{"formula": "AlCu4Lu5", "sg": "P4/mmm, no. 123", "xc": "hybrid DFT (HSE06)", "volume of the conventional unit cell [Å³]": 204.1, "number of atoms in the cell": 10, "volume per atom [Å³]": 20.41}
{"formula": "Tl2SrAs2", "sg": "R-3m, no. 166", "xc": "DFT (PBEsol)", "volume of the conventional unit cell (hexagonal axes, 15 atoms) [Å³]": 442.7}